First-principles data

compound & space group & method & remark & result \\
\hline
hexagonal ordered Hf0.5Ti0.5Ni3 & P-6m2 & r2SCAN+rVV10 & - & unit cell volume 95.12 Å³; number of atoms in the cell 8 \\
monoclinic Ru2BiO5 & P21/c & r2SCAN+rVV10 & - & unit cell volume 725.8 Å³; number of formula units Z 8; volume per atom 11.34 Å³ \\
tetragonal Mo2SiO6 & P42/mnm & r²SCAN & - & unit cell volume (18 atoms) 178.0 Å³ \\
rhombohedral IrMn3Hf2 & R-3m & GGA-PBEsol & not the ground state & unit cell volume (hexagonal axes) 256.7 Å³; number of atoms in the cell 18 \\
triclinic Ga3Al2InN6 & P1 & r2SCAN+D3(BJ) & - & unit cell volume (Z = 1) 138.5 Å³ \\
Ga2PAs & P3m1 & CHGNet 0.3.0 (machine-learned potential) & - & unit cell volume (12 atoms) 265.0 Å³; volume per atom 22.08 Å³ \\
tetragonal BeZn4S5 & I-4m2 & r²SCAN & - & unit cell volume (Z = 2) 369.6 Å³ \\
tetragonal ordered W0.5Mo0.5Si2 & P4/mmm & r2SCAN+rVV10 & - & unit cell volume 79.98 Å³; number of atoms in the cell 6 \\